Task: estimate the optPBE-vdW result for monoclinic BaIrO$_{4}$ (C2/c).
Answer: unit-cell volume (24 atoms) 402.1 Å³